DFT results

r2SCAN predicts that TaIrRhAl (I-4m2) has a conventional cell volume (8 atoms) of 118.8 Å³.
r2SCAN+rVV10 predicts that C12H8O2 (P21/c) has a cell volume V (Z = 2) of 406.1 Å³.
r2SCAN+SOC predicts that Mg3Y3PtSi2 (P-62m) has a cell volume of 192.1 Å³ and a number of atoms in the cell of 9.
PBEsol predicts that Pb3GeSe4 (R-3m) has a volume of the unit cell (hexagonal axes) of 637.6 Å³ and a number of atoms in the cell of 24.
LDA predicts that tantalum(IV) selenide (R-3m) has a conventional cell volume (hexagonal axes) of 190.6 Å³, a number of formula units Z of 3 and a volume per atom of 21.18 Å³.
SevenNet-l3i5 (machine-learned potential) gives Zn3S2Se (Cmc21) a conventional cell volume (24 atoms) of 513.4 Å³ and a volume per atom of 21.39 Å³.
r2SCAN+SOC gives NbSi2 (Cmcm) a conventional cell volume (12 atoms) of 180.2 Å³.
r2SCAN gives Ru2Ir (P63/mmc) a volume of the unit cell (6 atoms) of 82.37 Å³.
PBEsol predicts that Ga4N3Sb (Pm) has a cell volume of 126.2 Å³ and a number of formula units Z of 1.
MACE-MPA-0 (machine-learned potential) gives WTi3O8 (Cmmm) a cell volume (Z = 2) of 266.9 Å³ and a volume per atom of 11.12 Å³.
r2SCAN gives PdSbF6 (Fm-3m) a unit-cell volume of 600.1 Å³ and a number of atoms in the cell of 32.
r2SCAN predicts that CaIn3Ga (C2/m) has a unit-cell volume (Z = 4) of 501.0 Å³.